Simulation summary

1. tetragonal SrPd$_2$ZnGa in I$\bar{4}$m2, No. 119: DFT-r2SCAN mean atoms-in-molecules (AIM) basin volume for Sr 18.8 Å3, mean atoms-in-molecules (AIM) basin volume for Pd 24.3 Å3, mean atoms-in-molecules (AIM) basin volume for Zn 15.7 Å3, mean atoms-in-molecules (AIM) basin volume for Ga 17.3 Å3
2. monoclinic Cu$_4$PtO$_5$ in P2/m, No. 10: r2SCAN+U mean atoms-in-molecules (AIM) basin volume for Cu 10.6 Å3, mean atoms-in-molecules (AIM) basin volume for Pt 16.8 Å3, mean atoms-in-molecules (AIM) basin volume for O 10.6 Å3